[DFT-r2SCAN] tetragonal SrCuAsF [P4/nmm, no. 129]: unit-cell volume = 145.0 Å³, number of formula units Z = 2
[DFT-HSE06] orthorhombic Ag₂ZnGeS₂Se₂ [Fmm2, no. 42]: unit cell volume (32 atoms) = 749.0 Å³, volume per atom = 23.40 Å³
[DFT-HSE06] V3Cu [Cmmm]: unit-cell volume (Z = 2) = 102.0 Å³
[r2SCAN+D3(BJ)] trigonal In₂TeSe [P3m1, no. 156]: unit-cell volume = 261.2 Å³, number of formula units Z = 2, volume per atom = 32.65 Å³
[r2SCAN+rVV10] triclinic Ba₁₆Sn₇GeS₃₂ [P1, no. 1]: unit cell volume = 1598 Å³, number of formula units Z = 1, volume per atom = 28.53 Å³
[SevenNet-l3i5 (machine-learned potential)] monoclinic W₂Mo [C2/m, no. 12]: volume of the unit cell (12 atoms) = 193.2 Å³
[PET-MAD-S 1.6+D3(BJ) (machine-learned potential)] Sr2GeO4 [Ama2]: unit cell volume = 427.4 Å³, number of formula units Z = 4, volume per atom = 15.26 Å³
[DFT-PBEsol] trigonal AlB₅N₆ [P3m1, no. 156]: unit cell volume (12 atoms) = 79.33 Å³
[DFT-r2SCAN] AlB3P2As2 [P3m1]: unit cell volume = 117.0 Å³, number of formula units Z = 1
[DFT-PBE] Cd3S2Te [I4/mmm]: unit cell volume = 284.3 Å³, number of formula units Z = 2, volume per atom = 23.69 Å³
[SCAN] WC [F-43m]: unit cell volume = 101.0 Å³, number of formula units Z = 4
[DFT-HSE06] LiCN [Pnma]: cell volume (Z = 4) = 214.9 Å³, volume per atom = 17.91 Å³
[DFT-PBEsol] Cs5AuO2Te [P4/mmm]: unit cell volume (9 atoms) = 338.9 Å³, volume per atom = 37.66 Å³
[DFT-PBEsol] tetragonal RhCo [P4mm, no. 99]: unit cell volume = 72.45 Å³, number of formula units Z = 3
[DFT-r2SCAN] monoclinic BaMg₃Sn₉ [C2/m, no. 12]: cell volume V = 714.2 Å³, number of atoms in the cell = 26
[DFT-PBE] U4Si2C3 [P4/mmm]: cell volume V = 145.7 Å³, number of atoms in the cell = 9
[DFT-r2SCAN] monoclinic Cs₂₀Li₂Cu₈TiNb₈MoTe₄₀ [C2, no. 5]: cell volume V = 6544 Å³, number of formula units Z = 2
[TM] hexagonal Sr₃Sb₂P [P6̄2m, no. 189]: cell volume (12 atoms) = 401.9 Å³
[DFT-r2SCAN] Mg3BN3 [P4/mmm]: unit cell volume = 74.34 Å³, number of atoms in the cell = 7
[DFT (LDA)] AlB3Sb2As2 [Cm]: unit cell volume (16 atoms) = 280.3 Å³, volume per atom = 17.52 Å³
[DFT-r2SCAN] cubic K₄HF₃ [Pm3̄m, no. 221]: unit cell volume (8 atoms) = 155.2 Å³, volume per atom = 19.40 Å³
[r2SCAN+rVV10] rhombohedral SnSb₂Te₄ [R3̄m, no. 166]: cell volume (hexagonal axes) = 690.7 Å³, number of formula units Z = 3, volume per atom = 32.89 Å³
[r2SCAN+rVV10] cubic zirconium oxysulfide [P2₁3, no. 198]: unit cell volume = 185.8 Å³, number of atoms in the cell = 12
[DFT-r2SCAN] NiAs-type titanium monotelluride: volume of the unit cell (Z = 2) = 85.40 Å³